DFT results

Q: What does r²SCAN give for Na$_{4}$MgSi$_{2}$Se$_{6}$ (C2, No. 5)?
A: The change of the gap with temperature near 300 K at a fixed lattice, with r2SCAN's phonons is -1.080 meV/K.